Simulation summary

Task: estimate the r2SCAN result for Sr2Fe2O5 (I4/mmm).
Answer: total spin moment 0.00 μB/formula unit

Q: What does r2SCAN give for AuCuLu (Imm2)?
A: The total spin moment is 0.00 μB/formula unit.

Task: estimate the PBE result for O4SbSc (P2/c).
Answer: total spin moment 0.00 μB/formula unit

Task: estimate the r2SCAN result for Al2RuTh (Cmcm).
Answer: total spin moment 0.00 μB/formula unit

Task: estimate the vdW-DF-cx result for pilsenite (Bi4Te3) (R-3m).
Answer: total spin moment 0.00 μB/formula unit

Task: estimate the r2SCAN result for AlFe2Si (Fm-3m) (remark: the magnetic order is undecided).
Answer: total spin moment 0.4 μB/formula unit

Q: What does HSE06 give for Be2GeO7Pr2 (P-421m) (remark: not the ground state)?
A: The total spin moment is 4.00 μB/formula unit.

Q: What does PBEsol give for Co4PtTi5 (P4/mmm) (remark: other calculations of this phase find no net moment)?
A: The total spin moment is 2.33 μB/formula unit.

Q: What does HLE17 give for Co3Re2Zn (P-3m1) (remark: another spin order may be lower)?
A: The total spin moment is 6.23 μB/formula unit.

Task: estimate the r2SCAN+rVV10 result for TmAgSn (F-43m) (remark: 4f moments left out).
Answer: total spin moment 0.00 μB/formula unit

Q: What does MS-PBEl give for CsCl-type CoTi?
A: The total spin moment is 0.91 μB/formula unit.

Q: What does v2-sregTM give for Fe2InRe (Fm-3m) (remark: another spin order may be lower)?
A: The total spin moment is 2.35 μB/formula unit.

Task: estimate the r2SCAN result for Mg2Ge2AsP3 (C2).
Answer: total spin moment 0.00 μB/formula unit

Task: estimate the r2SCAN result for LiPu2S3 (Immm).
Answer: total spin moment 11.00 μB/formula unit

Q: What does LDA+SOC give for TiNiIrSn (I-4m2) (remark: another spin order may be lower)?
A: The total spin moment is 0.77 μB/formula unit.

Q: What does r2SCAN give for Ni5Ru (Pmmn)?
A: The total spin moment is 5.64 μB/formula unit.